DFT results

GeInSe5Sr2 (Cmc21, no. 36) was studied in r2SCAN+rVV10, where its elastic constant (C11) equals 106 GPa, its elastic constant (C12) equals 34.7 GPa, its elastic constant (C13) equals 29.6 GPa, its elastic constant (C22) equals 54.9 GPa, its elastic constant (C23) equals 33.7 GPa and its elastic constant (C33) equals 55.0 GPa.
Pd2Ta (Immm, no. 71) was studied in r2SCAN meta-GGA, where its elastic constant (C11) equals 288 GPa, its elastic constant (C12) equals 226 GPa, its elastic constant (C13) equals 132 GPa, its elastic constant (C22) equals 299 GPa, its elastic constant (C23) equals 189 GPa and its elastic constant (C33) equals 359 GPa.
Within r2SCAN meta-GGA, CuZnF5 (C2/c) is found to have an elastic constant (C11) of 178 GPa, an elastic constant (C12) of 28.7 GPa, an elastic constant (C13) of 71.7 GPa, an elastic constant (C22) of 143 GPa, an elastic constant (C23) of 48.3 GPa and an elastic constant (C33) of 154 GPa.
Co5Fe2 (R-3m, no. 166) was studied in r2SCAN meta-GGA, where its elastic constant (C11) equals 372 GPa, its elastic constant (C12) equals 130 GPa, its elastic constant (C13) equals 102 GPa, its elastic constant (C33) equals 405 GPa, its elastic constant (C44) equals 92.5 GPa and its elastic constant (C14) equals 37.5 GPa.